AlNbO4 (space group Pnc2, #30) | r2SCAN meta-GGA | conduction-band effective mass: 5.30 m0
Sc2InYN4 (space group P4mm, #99) | PET-OMAD-S+D3(BJ) (machine-learned potential) | arithmetic mean of the Voigt and Reuss shear moduli: 128.3 GPa | Young's modulus (Voigt–Reuss–Hill average): 314.8 GPa | elastic tensor component C11: 385.7 GPa | elastic tensor component C12: 91.26 GPa | elastic tensor component C13: 108.6 GPa | elastic tensor component C33: 341.1 GPa
C32H30N4O4 (space group P-1) | r²SCAN+rVV10 | electron occupation of the 2p subshell per carbon atom: 2.8 | band center ε_2p − E_VBM of occupied C states: -4.90 eV | electron occupation of the 1s subshell per hydrogen atom: 0.7 | band center ε_1s − E_VBM of occupied H states: -5.70 eV | electron occupation of the 2p subshell per oxygen atom: 4.6 | band center ε_2p − E_VBM of occupied O states: -3.72 eV
amorphous silicon zirconium oxynitride (Zr/(Si+Zr) = 0.07, N/(N+O) = 0.87) | r²SCAN+rVV10 (remark: a learned potential made the glass; this method failed its lab check; its conductivities tend to be low) | k_AF (T = 600 K): 1.61 W/m-K
Ir3B2 (space group Fdd2) | r2SCAN meta-GGA | Fermi-level density of states: 0.57 per eV per atom
Ni3GeP (space group Cm, #8) | r2SCAN meta-GGA | Ni 3d PDOS at E_F (states/eV/Ni atom): 0.51 | Ge 4s PDOS at E_F (states/eV/Ge atom): 0.064 | Ge 4p PDOS at E_F (states/eV/Ge atom): 0.28 | P 3p PDOS at E_F (states/eV/P atom): 0.35
Pt3Se4 (space group R-3m, #166), spin polarization neglected | r²SCAN+rVV10 | E_f: -0.39 eV/atom
ordered Hf0.25Zr0.75O2 (space group P1, #1), Cl incorporated on the O sublattice, Wyckoff position 1a (0.34, 0.36, 0.4) | HSE06 hybrid DFT | (+/0) level relative to the valence band maximum: 5.00 eV | (+/0) level's depth below the conduction band minimum: 0.56 eV
kermesite (Sb2OS2) (space group P-1, #2), antisite S on the Sb sublattice, 2i site at (0.01, 0.16, 0.13) | r²SCAN+rVV10 with HSE06 band edges | (+/−) level relative to the valence band maximum: 1.50 eV
CuMg4O5 (space group I4/mmm, #139) | r2SCAN meta-GGA | magnetization M: 0.10 μB per atom
CuSi2P3 (space group Imm2, #44) | r²SCAN + SOC (remark: The undoped crystal's own electrons and holes change the coefficient by 10 μV/K or more up to 10²⁰ per cm³ at 300 K, up to 10²⁰ at 600 K and up to 10²⁰ at 900 K, and the second set's often at heavier doping and lower temperature too. Those values, of which some even have their sign reversed, hang on the overlap, and on giving electrons and holes the same relaxation time. r2SCAN can close a real gap. HSE06 gives these bands a gap of 0.27 eV) | σ_cc/τ at zero doping and T = 300 K: 2.3 ×10¹⁸ per Ω m s | σ_cc/τ at zero doping and T = 600 K: 4.6 ×10¹⁸ per Ω m s | σ_cc/τ at zero doping and T = 900 K: 8.1 ×10¹⁸ per Ω m s
spinel MnO2 | r²SCAN+U | Curie temperature (Tc): 45 K | mean-field transition temperature T_MF: 93 K | Curie–Weiss temperature: 93 K | spin wave (SW) bandwidth W_SW: 30 meV | spin wave stiffness D: 5.6 meV Å² | exchange constant A: 0.21 pJ/m; vs measured: Curie-Weiss temperature = -104 K (λ (spinel type), Li removed by acid leaching)
Sr2Eu(PO4)2 (space group R-3m, #166) | r2SCAN meta-GGA | electron density-of-states effective mass: 0.30 m0 | N_c at 300 K: 4.1e+18 cm^-3 | energy offset of the next same-spin conduction band: 0.65 eV | opposite-spin CB edge relative to the overall CB minimum: 0.29 eV | DOS effective mass m*_DOS (holes): 36 m0 | effective density of states in the valence band at 300 K: 5.3e+21 cm^-3
Mn13Si2 (space group P-1, #2) | r2SCAN meta-GGA | electron occupation of the 3d subshell per manganese atom: 5.7 | normalized first moment of the occupied Mn 3d projected density of states about E_F: -3.02 eV | electron occupation of the 3p subshell per silicon atom: 3.5 | normalized first moment of the occupied Si 3p projected density of states about E_F: -4.22 eV
(11-20)-oriented Y3NiZn3Ge2 surface (space group P-62m, #189), 2 Zn termination above NiGe2 | r2SCAN meta-GGA | workfunction: 4.65 eV
ZnNiZrO5 (space group P212121) | r²SCAN+U | E_f: -2.10 eV/atom
cinnabar CdTe (space group P3121, #152), applied [11-20]–[0001] shear of +3.6% | DFT (PBEsol) | mean nearest-neighbour distance: 2.814 Å | shortest center-to-vertex distance in the Cd coordination polyhedron: 2.811 Å | maximum first-shell bond length around cadmium: 2.846 Å
FrGaSe2 (space group C2/c, #15) | HSE06 hybrid DFT | calculated band-gap energy: 3.39 eV
Co3In2O8 (space group C2/m, #12) | HSE06 hybrid DFT | maximum magnitude of the atomic-sphere moment μ(Co): 0.28 μ_B | maximum magnitude of the atomic-sphere moment μ(O): 0.17 μ_B
diamond cubic Si, substitutional Au dopant neighboring C in an interstitial position | HSE06 hybrid DFT (remark: Au_Si–C_i can rearrange into a lower defect; another spin is within 0.1 eV) | net spin magnetic moment m_s at defect charge 0: 1 μ_B
CdCoSnO4 (space group Imma) | r²SCAN+U | magnetization M: 0.00 μB per atom
Ti2SnC MAX phase (space group P63/mmc), (0001) surface, ending in Ti over C | r2SCAN meta-GGA | workfunction: 4.59 eV
CrB-type MnB, B 1s core level, reference: ZrB2, in space group 191 | r2SCAN meta-GGA | BE relative to E_F: 187.66 eV | binding energy shift ΔE_B: -0.24 eV | initial-state contribution to the binding energy shift: -0.06 eV | screening correction to the initial-state core-level shift: -0.18 eV
Sr8PtAu2 (space group C2/m, #12) | r2SCAN meta-GGA | calculated band-gap energy: 0.00 eV
Cu2ZnSnTe3Se (space group Cm, #8), hole carriers | r²SCAN + SOC (remark: The undoped crystal's own electrons and holes change the coefficient by 10 μV/K or more up to 10²⁰ per cm³ at 300 K, up to 10²⁰ at 600 K and up to 10²⁰ at 900 K, and the second set's often at heavier doping and lower temperature too. Those values, of which some even have their sign reversed, hang on the overlap, and on giving electrons and holes the same relaxation time. r2SCAN can close a real gap. HSE06 gives these bands a gap of 0.27 eV) | highest power factor normalised by the relaxation time at 600 K with a Seebeck coefficient of magnitude no less than 100 microvolts per K: 18 ×10¹⁰ W/(m K² s)
Sc2Pd (space group P-62m, #189) | r2SCAN meta-GGA | Fermi-level density of states: 1.19 per eV per atom
(116)-oriented TaAl2 surface (space group I41/amd, #141) | the study of adsorption in HSE06 (starting from r²SCAN's structures) | hydrogen adsorption energy calculated with the HSE06 hybrid functional: -0.594 eV
RbAuI6 (space group P-1, #2) | r²SCAN+rVV10 | energy separation between the two highest valence bands: 0.14 eV
BaMoFeP2 (space group I-4m2, #119) | r2SCAN meta-GGA | average partial charge on barium by Bader partitioning: 1.32 e | average partial charge on molybdenum by Bader partitioning: 0.70 e | average partial charge on iron by Bader partitioning: 0.41 e | average partial charge on phosphorus by Bader partitioning: -1.21 e
Pb3(PO4)2 (space group C2/c, #15) | r2SCAN meta-GGA | electron occupation of the 6s subshell per lead atom: 1.9 | band center ε_6s − E_VBM of occupied Pb states: -5.04 eV | electron occupation of the 6p subshell per lead atom: 0.9 | band center ε_6p − E_VBM of occupied Pb states: -3.39 eV | electron occupation of the 3p subshell per phosphorus atom: 1.0 | band center ε_3p − E_VBM of occupied P states: -5.00 eV
V6FePt (space group Pm-3, #200) | r2SCAN meta-GGA (remark: metallic, and in good metals electrons carry most of the heat) | B/G: 1.84 | longitudinal wave velocity: 6.46 km s⁻¹ | transverse elastic wave velocity v_t: 3.63 km s⁻¹ | average acoustic velocity: 4.03 km s⁻¹ | θ_Debye: 509 K | κ_min: 1.4 W/m-K
Rb2Pt3USe6 (space group Fmmm) | r²SCAN+rVV10 | E_f: -1.01 eV/atom